Simulation summary

| crystal | space group | functional | result |
|---|---|---|---|
| MoNb₅N₆ | P6̄m2, hexagonal | r2SCAN meta-GGA | cell volume 126.6 Å³; number of atoms in the cell 12 |
| MgHg4Se5 | R3m | PET-MAD-S 1.6 (machine-learned potential) | cell volume (hexagonal axes) 872.9 Å³; number of formula units Z 3 |